Simulation summary

With r2SCAN+U, we obtain for monoclinic Co2Na2TeO6 a ΔE_hull of 0.0 meV/atom, a density of 4.87 g/cc and a formation energy per atom including spin-orbit coupling of -1.544 eV atom⁻¹. With r2SCAN+rVV10, we obtain for Zn3Be2SSe4(100) in I-4m2 (7.6 Å film) an E_surf of 0.56 J m-2. With r2SCAN+rVV10 shifted to the HSE06 gap, we obtain for UCsSe2F in P21/m a refractive index extrapolated to infinite wavelength of 2.08, a high-frequency dielectric constant ε∞ of 4.31, a real refractive index (589 nm) of 2.20, a long-wavelength refractive-index anisotropy of 0.362, a Δn(589 nm) of 0.507 and a threshold energy for direct absorption of 1 per micrometer of 2.58 eV. With r2SCAN, we obtain for Mg3CuZn2 in Cmcm a mean net atomic charge of Mg from Bader analysis of 1.37 e, a mean net atomic charge of Cu from Bader analysis of -2.09 e and a mean net atomic charge of Zn from Bader analysis of -0.91 e.